tetragonal Hf2RuTa2 (No. 139); DFT-r2SCAN; modulus of rigidity 71.4 GPa; Young modulus 188 GPa; Poisson coefficient 0.32; calculated density 14.9 g/cm3; inverse volume compressibility 171 GPa; universal anisotropy index A^U 0.03
Pr2Ni5B4 (C2/m); DFT-r2SCAN; modulus of rigidity 73.6 GPa; Young modulus 190 GPa; Poisson coefficient 0.29; calculated density 7.49 g/cm3; inverse volume compressibility 154 GPa; universal anisotropy index A^U 0.63
monoclinic Co3La2O9Sr (No. 15); r²SCAN+U; modulus of rigidity 65.4 GPa; Young modulus 172 GPa; Poisson coefficient 0.32; calculated density 6.48 g/cm3; inverse volume compressibility 156 GPa; universal anisotropy index A^U 0.36
monoclinic ScSi2 (No. 12); DFT-r2SCAN; modulus of rigidity 58.2 GPa; Young modulus 145 GPa; Poisson coefficient 0.25; calculated density 3.21 g/cm3; inverse volume compressibility 92.4 GPa; universal anisotropy index A^U 0.70
tetragonal Ag3AlBa2Zn4 (No. 115); DFT-r2SCAN; modulus of rigidity 11.4 GPa; Young modulus 31.8 GPa; Poisson coefficient 0.39; calculated density 6.38 g/cm3; inverse volume compressibility 50.3 GPa; universal anisotropy index A^U 3.7
monoclinic AlPd2Zn3 (No. 15); DFT-r2SCAN; modulus of rigidity 37.8 GPa; Young modulus 104 GPa; Poisson coefficient 0.38; calculated density 8.61 g/cm3; inverse volume compressibility 143 GPa; universal anisotropy index A^U 9.8
NiNb2O6 (P-1); r²SCAN+U; modulus of rigidity 52.2 GPa; Young modulus 133 GPa; Poisson coefficient 0.27; calculated density 5.06 g/cm3; inverse volume compressibility 96.2 GPa; universal anisotropy index A^U 0.13
cubic Ge3Li2NiO8 (No. 212); r²SCAN+U; modulus of rigidity 86.9 GPa; Young modulus 218 GPa; Poisson coefficient 0.25; calculated density 5.06 g/cm3; inverse volume compressibility 148 GPa; universal anisotropy index A^U 0.54